Task: estimate the r2SCAN+rVV10 result for Cd₈Se₇S (space group No. 216).
Answer: net moment per formula unit 0.00 μB

Task: estimate the r2SCAN+rVV10 result for LiOH (space group No. 9).
Answer: net moment per formula unit 0.00 μB

Task: estimate the optB86b-vdW result for PaSnN3 (space group R3c).
Answer: net moment per formula unit 0.00 μB

Task: estimate the r2SCAN+rVV10 result for ScGeSb (space group P4/nmm).
Answer: net moment per formula unit 0.00 μB

Q: What does r²SCAN give for Ni₁₅Fe₄Ti (space group No. 123)?
A: The net moment per formula unit is 21.59 μB.

Q: What does r2SCAN+rVV10 give for PdCs₂I₆ (space group No. 139)?
A: The net moment per formula unit is 0.00 μB.

Task: estimate the LDA+U result for WNiBa₂O₆ (space group No. 225) (remark: other calculations of this phase find no net moment).
Answer: net moment per formula unit 2.0 μB

Task: estimate the OFR2 result for AgRuO₄ (space group No. 82).
Answer: net moment per formula unit 0.84 μB

Task: estimate the r2SCAN+rVV10 result for GaInSeS₂ (space group No. 160).
Answer: net moment per formula unit 0.00 μB

Task: estimate the PBE+U result for GeV₄O₇ (space group No. 173) (remark: another spin order may be lower).
Answer: net moment per formula unit 10.00 μB

Q: What does r²SCAN give for Cd₂Co₁₁Zr₃B₂ (space group No. 166)?
A: The net moment per formula unit is 0.00 μB.

Q: What does r2SCAN+rVV10 give for Th₂CsTe₆ (space group No. 38)?
A: The net moment per formula unit is 0.00 μB.

Task: estimate the r²SCAN result for Be2ZrSiN4 (space group I-42m).
Answer: net moment per formula unit 0.00 μB

Q: What does r2SCAN+rVV10 give for Sn₂BaIF₅ (space group No. 51)?
A: The net moment per formula unit is 0.00 μB.

Q: What does GGA-PBE give for V₂SrBa₂O₈ (space group No. 166)?
A: The net moment per formula unit is 0.00 μB.

Task: estimate the r²SCAN result for Al₂MgCaLi₂N₄ (space group No. 7).
Answer: net moment per formula unit 0.00 μB

Task: estimate the r2SCANh result for NbZnLiO₄ (space group No. 74).
Answer: net moment per formula unit 0.00 μB

Q: What does r²SCAN give for Li2Ag9Te2 (space group P-4m2)?
A: The net moment per formula unit is 0.00 μB.

Task: estimate the LDA result for URh2Ga2 (space group Fmmm).
Answer: net moment per formula unit 0.00 μB

Task: estimate the optPBE-vdW result for Cs2KMoBr6 (space group Fm-3m) (remark: other calculations of this phase find no net moment).
Answer: net moment per formula unit 3.0 μB

Task: estimate the rev-vdW-DF2 result for Hg₂CuTlO₄ (space group No. 87).
Answer: net moment per formula unit 0.00 μB

Task: estimate the PBE+U result for CsHgFeF6 (space group Imma).
Answer: net moment per formula unit 0.00 μB

Task: estimate the r2SCAN+rVV10 result for Sn₂InGe₄Te₈ (space group No. 2).
Answer: net moment per formula unit 0.00 μB

Q: What does HSE give for Gd2Lu2ScH5O5 (space group I-4m2)?
A: The net moment per formula unit is 0.00 μB.

Q: What does HSE give for ZnPt₅Co₄ (space group No. 123) (remark: another spin order may be lower)?
A: The net moment per formula unit is 10.00 μB.

Task: estimate the r2SCAN+rVV10 result for V₂F₇ (space group No. 74).
Answer: net moment per formula unit 3.00 μB

Task: estimate the r²SCAN result for Ga₈CuFeRh₆ (space group No. 139) (remark: another spin order may be lower).
Answer: net moment per formula unit 1.75 μB

Task: estimate the r²SCAN result for GeSi₆C₇ (space group No. 146).
Answer: net moment per formula unit 0.00 μB

Q: What does r2SCAN+rVV10 give for PNS₂ (space group No. 5)?
A: The net moment per formula unit is 0.00 μB.

Q: What does GGA-PBEsol give for Ni₃Pt (space group No. 65)?
A: The net moment per formula unit is 2.15 μB.

Task: estimate the HSE result for olivine-type ErNaGeO₄ (remark: 4f moments left out).
Answer: net moment per formula unit 0.00 μB

Q: What does B3PW91 give for MnSe (space group No. 36)?
A: The net moment per formula unit is 0.00 μB.